Computed values

compound  symmetry  theory  vib. entropy (50 K) [J/(mol K)]  vib. entropy (100 K) [J/(mol K)]  vib. entropy (200 K) [J/(mol K)]  vib. entropy (298 K) [J/(mol K)]  vib. entropy (600 K) [J/(mol K)]  vib. entropy (1000 K) [J/(mol K)]  expt.
BaCuCrTe3  P21/m  r²SCAN+rVV10  40.8  106.2  196.2  253.2  356.4  432.6  -
BaGaSb  P3m1, trigonal  r²SCAN+rVV10  22.8  57.9  104.1  132.9  184.5  222.6  -
hcp zinc (Zn)  -  r2SCAN meta-GGA  5.7  16.2  31.0  40.4  57.6  70.2  standard entropy 41.6 J/(mol K) (distorted hcp, 298 K)
neodymium(III) telluride (Nd2Te3)  Pnma, orthorhombic  r²SCAN+rVV10  37.0  97.0  175.0  223.0  309.0  372.5  Nd2Te3 (phase not stated): standard entropy 60.56 cal/(mol K) (298 K)